Computed values

crystal	space group	functional	result
Ni2CoPtSi2	#99	hybrid DFT (HSE06)	unit-cell volume (6 atoms) 70.35 Å³; volume per atom 11.73 Å³
Rb2LaIBr4	R-3m	HSEsol	unit-cell volume (hexagonal axes, Z = 3) 938.2 Å³
SnN3	#166	DFT (PBEsol)	unit-cell volume (hexagonal axes) 262.2 Å³; number of formula units Z 6
α-magnesium antimonide	-	DFT (r2SCAN)	unit-cell volume (Z = 1) 130.9 Å³